Computed values

tetragonal MgRb3H5 (I4/mcm, No. 140)
functional: r2SCAN+rVV10
cell volume (Z = 4): 743.0 Å³

cubic Pd4YCa3 (Im-3m, No. 229)
functional: r²SCAN
unit cell volume (Z = 2): 340.8 Å³
volume per atom: 21.30 Å³